First-principles data

Crystal & Space group & Theory & Result \\
\hline
USc$_2$Rb$_2$Te$_6$ & C2/m, no. 12 & r²SCAN+rVV10 & electron density of states mass 7.6 m_e; effective density of conduction states at 300 K 5.3e+20 per cm³; distance to the next conduction band of its spin 0.05 eV; hole mass 0.77 m_e; hole density of states mass 1.2 m_e; effective density of valence states at 300 K 3.5e+19 per cm³ \\
Tl2NpSnS4 & P2/m & r²SCAN+rVV10 & electron density of states mass 5.9 m_e; effective density of conduction states at 300 K 3.6e+20 per cm³; distance to the next conduction band of its spin 0.07 eV; hole mass 0.39 m_e; hole density of states mass 0.46 m_e; effective density of valence states at 300 K 7.9e+18 per cm³ \\
C17H22N2O2 & P1 & r²SCAN+rVV10 & electron density of states mass 2.5 m_e; effective density of conduction states at 300 K 9.7e+19 per cm³; distance to the next conduction band 0.33 eV; hole mass 3.8 m_e; hole density of states mass 4.2 m_e; effective density of valence states at 300 K 2.1e+20 per cm³ \\
Sr$_4$SeS$_3$ & Pm$\bar{3}$m, no. 221 & r²SCAN+rVV10 & electron density of states mass 1.0 m_e; effective density of conduction states at 300 K 2.5e+19 per cm³; distance to the next conduction band 0.00 eV; hole mass 0.88 m_e; hole density of states mass 1.9 m_e; effective density of valence states at 300 K 6.8e+19 per cm³ \\